| Crystal | Symmetry | System | Method | Remark | Result |
|---|---|---|---|---|---|
| Nb2Co2GeGa | Pmc21, No. 26 | - | MACE-MPA-0 (machine-learned potential) | - | energy of formation -0.4 eV/atom |
| Hf5N4 | I4/m, No. 87 | - | r2SCAN | - | states at the Fermi level 0.44 per eV per atom |
| EuSn2I6 | R-3m | - | HSE06 | - | calculated least direct gap 2.11 eV |
| Cu2NiF6 | C2/m, No. 12 | - | r2SCAN+U | - | shear modulus 35.3 GPa; Young's modulus 94.1 GPa; Poisson ratio 0.33; density 4.94 g/cm³; hydrostatic bulk modulus 90.1 GPa; universal anisotropy index 1.4 |
| La4Ru | I41/amd, No. 141 | - | PBEsol | - | energy of formation -0.2 eV/atom |
| Pd2Cu3Ga8 | Cmmm, No. 65 | - | r2SCAN | - | colour CIELAB (L*) 85; colour CIELAB (a*) -1; colour CIELAB (b*) -1; colour CIELAB (C*) 1 |
| Pb2SnSSe2 | P-3m1, No. 164 | - | mBEEF | - | energy of formation -0.5 eV/atom |
| Fm-3m Ir(111)/P63mc CdS(10-10) junction | - | - | r2SCAN+rVV10 | this method failed a lab check: work of separation | work of separation 1.61 J/m² |
| Li2CuBr2Cl | Cmc21, No. 36 | - | HSE06 | - | calculated least direct gap 4.09 eV; calculated band gap with spin-orbit coupling 4.03 eV |
| CeCrP2N6 | C2/c, No. 15 | - | r2SCAN | - | mean Bader charge (Ce) 2.20 e; mean Bader charge (Cr) 1.84 e; mean Bader charge (P) 3.60 e; mean Bader charge (N) -1.87 e |
| R-3c Zr3O(0001)/Fm-3m La(111) junction | - | - | r2SCAN+rVV10 | - | work of separation 2.70 J/m²; shortest distance across 3.03 Å; contact potential 0.99 eV |
| magnesium scandium sulfide thiospinel | - | vacant sulfur site | r2SCAN with HSE06 band edges | further charges may be stable | zero phonon line (hole capture at charge 0) 2.26 eV; relaxation energy (hole capture at charge 0) 0.78 eV; mean phonon energy (hole capture at charge 0) 28 meV; lower bound on the Huang Rhys factor (hole capture at charge 0) 27.6; classical barrier to nonradiative capture (hole capture at charge 0) 0.71 eV; emission peak if radiative (hole capture at charge 0) 1.49 eV |
| RbYS4 | P4/nbm | at 300 K | r2SCAN | - | median free path (heat carriers) 15 nm; median speed (heat carriers) 2.5 km/s; median lifetime (heat carriers) 6.3 ps |
| CaBiCr2O6 | Pmn21 | - | r2SCAN+U | - | states at the Fermi level 0.16 per eV per atom |
| Ba2Au12Al7 | P-6, No. 174 | - | r2SCAN | - | states at the Fermi level per eV per atom of its element (Ba 5d) 0.40; states at the Fermi level per eV per atom of its element (Au 5d) 0.075; states at the Fermi level per eV per atom of its element (Al 3p) 0.39 |
| Hf3AlC2 MAX phase | P63/mmc | (10-10) surface | r2SCAN+rVV10 | - | work function 3.8 eV |
| TiSn2 | Fddd | - | r2SCAN | - | absorption of a small sphere in water (400 to 700 nm) 14 μm²/μm³; absorption of a small sphere in water (700 to 1350 nm) 5.0 μm²/μm³ |
| ZrNiRhZn | F-43m, No. 216 | - | r2SCAN | - | interband ε2 (3 eV) 17; interband ε2 (5 eV) 9.8 |
| InPS2Se2 | P1 | - | r2SCAN | - | calculated smallest direct gap 2.524 eV |
| Mg5Ag6Cd | Immm, No. 71 | - | PET-MAD-S 1.6 (machine-learned potential) | - | shear modulus (Hill average) 28.57 GPa; Young's modulus (Hill average) 75.13 GPa; Poisson's ratio (Hill average) 0.315; longitudinal speed of sound in a polycrystal 3.962 km/s; transverse speed of sound in a polycrystal 2.060 km/s; elastic Debye temperature 261.4 K |
| amorphous Al48Si40La12 oxide | - | - | HSE06 | a learned potential made the glass | calculated gap with tail states 5.577 eV |
| Ba2Cu2HfS5 | C2/m | - | r2SCAN | - | electronic permittivity 7.22; ionic permittivity 18.5; refractive index 2.69; birefringence 0.313; reflectance below the gap 0.209; electronic polarisability 35.8 Å³ per formula unit |
| BiScS2 | R-3m, No. 166 | (10-11) slab, top layer a half-occupied layer of Bi, then S | r2SCAN | - | work function 5.0 eV |
| Ag4Au5In | P4/mmm, No. 123 | - | r2SCAN | - | absorption of a small sphere in water (400 to 700 nm) 28 μm²/μm³; absorption of a small sphere in water (700 to 1350 nm) 1.5 μm²/μm³ |
| CaAgSb | Pnma | - | r2SCAN | - | elastic constant (C11) 96.9 GPa; elastic constant (C12) 27.1 GPa; elastic constant (C13) 29.0 GPa; elastic constant (C22) 101 GPa; elastic constant (C23) 53.0 GPa; elastic constant (C33) 92.3 GPa |
| Ba2LaBiO6 | Fm-3m, No. 225 | - | r2SCAN | - | nearest neighbours (Bi–O) 2.09 Å; nearest neighbours (La–O) 2.33 Å; nearest neighbours (Ba–O) 3.13 Å |
| AcNpN2I | P21/m, No. 11 | - | r2SCAN+rVV10 | - | volume 25 Å³/atom |
| V4InGeC2 | P-6m2 | - | r2SCAN | metallic, and in good metals electrons carry most of the heat | bulk over shear modulus 1.63; longitudinal sound speed 6.91 km/s; transverse sound speed 4.01 km/s; mean sound speed 4.45 km/s; Debye temperature 572 K; minimum lattice thermal conductivity 1.5 W/(m K) |
| Fe3GaSn2 | P6/mmm, No. 191 | - | r2SCAN | - | sizes of spin moments (with spin-orbit coupling, Fe) 2.47 μB |
| Sr3Sc2O6 | I4/mmm, No. 139 | zirconium substituting for scandium, under the most favorable growth conditions for the defect | r2SCAN with HSE06 band edges | further charges may be stable | formation energy with Fermi level in mid gap -1.34 eV |
| Ti3Ta2NbC6 | C2/m, No. 12 | - | r2SCAN | - | states at Fermi level with spin-orbit coupling 0.29 per eV per atom; cohesive energy with spin-orbit coupling 7.63 eV/atom |
| BaLa2Te4 | Pnma | - | r2SCAN+rVV10 | - | elastic constant (C11) 58.9 GPa; elastic constant (C12) 25.7 GPa; elastic constant (C13) 23.9 GPa; elastic constant (C22) 66.1 GPa; elastic constant (C23) 32.2 GPa; elastic constant (C33) 61.3 GPa |